## Mo4Hf5 (P-3m1)
AM05 results
cell volume V: 163.5 Å³
number of atoms in the cell: 9